Calculations on BeCd3SeTe3 [Cm] with PET-OMAD-S (machine-learned potential) yield a conventional cell volume of 469.3 Å³, a number of atoms in the cell of 16 and a volume per atom of 29.33 Å³.
With MACE-MPA-0 (machine-learned potential), we obtain for Ca2Si (dicalcium silicide) [P63/mmc] a conventional cell volume of 158.0 Å³ and a number of atoms in the cell of 6.
Calculations on Ba3RuO6 [R-3] with r2SCAN yield a conventional cell volume (hexagonal axes, 60 atoms) of 1089 Å³ and a volume per atom of 18.15 Å³.
With revTPSS, we obtain for TiRu5Al4 [P4/mmm] a conventional cell volume of 134.5 Å³ and a number of atoms in the cell of 10.
Calculations on InAlPBi [P3m1] with PET-OMat-S (machine-learned potential) yield a conventional cell volume of 115.9 Å³ and a number of formula units Z of 1.
With r2SCAN, we obtain for Sr2Pd3Zn4Al [P-4m2] a conventional cell volume (Z = 1) of 198.4 Å³.
With r2SCAN, we obtain for chalcopyrite magnesium silicon arsenide [I-42d] a conventional cell volume (16 atoms) of 373.4 Å³.
Calculations on Ta2Nb3VC6 [P3m1] with LDA yield a conventional cell volume (12 atoms) of 127.0 Å³.
With BEEF-vdW, we obtain for Cu3P2 (cupric phosphide) [P-4m2] a conventional cell volume of 71.59 Å³, a number of atoms in the cell of 5 and a volume per atom of 14.32 Å³.
Calculations on Sr2NbMo3P4 [P42/mcm] with PBE yield a conventional cell volume (20 atoms) of 402.2 Å³.
With PET-MAD-S 1.6 (machine-learned potential), we obtain for CaRhCu4 [F-43m] a conventional cell volume (24 atoms) of 335.5 Å³.
With r2SCAN+SOC, we obtain for Nb3Zr3VBi2 [P-62m] a conventional cell volume (Z = 1) of 188.0 Å³.
Calculations on Ga3AlP2Sb2 [R3m] with PET-OMAD-S (machine-learned potential) yield a conventional cell volume (hexagonal axes, 24 atoms) of 582.0 Å³.
Calculations on RbNaGa2H8 [R-3] with r2SCAN yield a conventional cell volume (hexagonal axes) of 546.8 Å³ and a number of formula units Z of 3.
With r2SCAN, we obtain for Y3SbO3 [C2/m] a conventional cell volume (28 atoms) of 518.6 Å³ and a volume per atom of 18.52 Å³.
Calculations on Mg2SiO4 (dimagnesium silicate) [I4/mmm] with PBE yield a conventional cell volume (14 atoms) of 131.6 Å³ and a volume per atom of 9.397 Å³.
Calculations on Ag5Au3 [P4/mmm] with r2SCAN yield a conventional cell volume (Z = 1) of 139.1 Å³.
Calculations on MnFe3Co2 [Cmmm] with PET-OMat-S (machine-learned potential) yield a conventional cell volume of 137.9 Å³ and a number of atoms in the cell of 12.
With r2SCAN, we obtain for CuNiF6 [P-1] a conventional cell volume of 86.64 Å³ and a number of atoms in the cell of 8.
Calculations on ordered ZrSn0.5Ge0.5O4 [I-42m] with revPBE yield a conventional cell volume (24 atoms) of 277.7 Å³.
Calculations on Zr2PdSi2 [C2/m] with PET-OMat-S (machine-learned potential) yield a conventional cell volume (10 atoms) of 171.6 Å³ and a volume per atom of 17.16 Å³.
Calculations on PbZrO3 (lead zirconium oxide) [Amm2] with r2SCAN yield a conventional cell volume of 146.9 Å³, a number of atoms in the cell of 10 and a volume per atom of 14.69 Å³.
With PBEsol, we obtain for Cs2SeI4 [I4/mmm] a conventional cell volume of 692.0 Å³ and a number of atoms in the cell of 14.
Calculations on LaSi2Ge3 [Imm2] with PET-OMAD-S (machine-learned potential) yield a conventional cell volume of 232.4 Å³ and a number of atoms in the cell of 12.
With PBEsol, we obtain for Hf2GeN [P63/mmc] a conventional cell volume (8 atoms) of 119.2 Å³.
Calculations on ZrPd6Te [P4/mmm] with r2SCAN yield a conventional cell volume of 131.6 Å³ and a number of formula units Z of 1.
With PBE, we obtain for IrCuB [Fddd] a conventional cell volume (48 atoms) of 588.5 Å³.
With r2SCAN+U, we obtain for KMnGeF5 [C2/c] a conventional cell volume of 539.8 Å³ and a number of atoms in the cell of 32.
With mBEEF, we obtain for In2Ga2P3As [Cmm2] a conventional cell volume of 380.6 Å³, a number of formula units Z of 2 and a volume per atom of 23.79 Å³.
With BEEF-vdW, we obtain for Pb2CdSnSe4 [R-3m] a conventional cell volume (hexagonal axes, 24 atoms) of 687.3 Å³.
With r2SCAN, we obtain for Cs3H2F [Fmmm] a conventional cell volume (Z = 4) of 720.4 Å³ and a volume per atom of 30.02 Å³.
With revTPSS, we obtain for MnPS3 (manganese thiophosphate) [C2/m] (remark: it relaxed far from the starting structure) a conventional cell volume (Z = 4) of 509.6 Å³.